DFT results

According to a fit to the RPA's screening (on r2SCAN's bands), CdZnGe2O6 in R3 has a screening parameter of 1.48 Å⁻¹.

According to a fit to the RPA's screening (on r2SCAN's bands), LiHg2InTe4 in I-42m has a screening parameter of 1.11 Å⁻¹.

At the a fit to the RPA's screening (on r2SCAN's bands) level, Ca2CN in C2/m shows a screening parameter of 1.29 Å⁻¹.